Computed values

HSE06 with spin-orbit coupling gives wurtzite-derived Mg2N3Sb an n-region electron density-of-states mass mde of 0.26 mₑ and a calculated minimum direct gap minus fundamental gap of 0.00 eV.